Calculated properties

Crystal  Symmetry  Case  Method  Surface energy [J/m2]
Li₂HgTl(2 1 2)  P4/mmm  -  r2SCAN+rVV10  0.7
Cs2Te2S  Pnma  (111) surface  r2SCAN+rVV10  0.3
Ta₃AgAl₂C(1 1 1)  Fd3̄m  -  DFT-r2SCAN  2.2
Ba₂BiAlS₅(0 1 0)  Cmc2₁  terminated by S over Bi  r2SCAN+rVV10  0.6
Mg₄B₆O₁₂Te(2 1 1)  I4̄3m  -  DFT-r2SCAN  1.1
NbNiOs  Pnma  (210) surface, no spin  DFT-r2SCAN  2.5
alpha-Hf₂O(PO₄)₂(1 0 1̄)  -  terminated by HfO₃ over O  DFT-r2SCAN  0.6
SrCaCrNbO₆(1 0 1̄)  Pc  -  DFT-r2SCAN  1.5